Crystal; Space group; Functional; NN Co–Br separation [Å]; NN Pb–Br separation [Å]; NN Rb–Br separation [Å]
RbPbCo2Br8; R-3; r2SCAN+U+rVV10; 2.35; 2.93; 3.74